First-principles data

Y5Ru4Pd (space group P4/mmm) by DFT (r2SCAN) → real part of the dielectric function at 633 nm -3.5, imaginary permittivity ε″ at 633 nm 12
LiLuSTe (space group P3m1) by mBEEF → directional harmonic mean hole mass ⟨1/mh*⟩⁻¹ 0.375 mₑ